First-principles data

* LiAlGe [F-43m, No. 216]: DFT-HSE06 volume of the conventional unit cell 212.9 Å³, number of formula units Z 4
* AlP5N5As [P-6m2, No. 187]: r2SCAN+D3(BJ) unit cell volume 162.8 Å³, number of formula units Z 1, volume per atom 13.57 Å³
* BeMnPN3 [Cc, No. 9]: r2SCAN+rVV10 unit cell volume 222.0 Å³, number of atoms in the cell 24, volume per atom 9.250 Å³
* La2Ag2ZnHgGa4 [C222]: MACE-MPA-0 (machine-learned potential) conventional cell volume 431.8 Å³, number of formula units Z 2, volume per atom 21.59 Å³
* NbAu [P4/mmm, No. 123]: PET-OMat-S (machine-learned potential) cell volume (2 atoms) 35.50 Å³, volume per atom 17.75 Å³
* ZrGeTe3Se [Cmc21]: r2SCAN+rVV10 conventional cell volume 675.6 Å³, number of atoms in the cell 24, volume per atom 28.15 Å³
* SnHgS2 [R-3m, No. 166]: DFT-HSE06 (remark: doubtful: it relaxed to a cell whose proportions differ from the given one's by over 8%) volume of the conventional unit cell (hexagonal axes, 12 atoms) 343.0 Å³
* MoPd2Au2 [P-3m1, No. 164]: EAM (force field) cell volume V 81.21 Å³, number of formula units Z 1